First-principles data

[r2SCAN with spin–orbit coupling] Na2CrVSe4 [P2/m]: V orbital magnetic moment (spin quantization axis along b) = -0.035 μB
[r2SCAN with spin–orbit coupling] Cl6Li3Mo [#163]: local orbital moment on Mo for spin quantisation along the c axis = -0.054 μB, orbital magnetic moment of molybdenum with spins along [1 −1 0] = -0.054 μB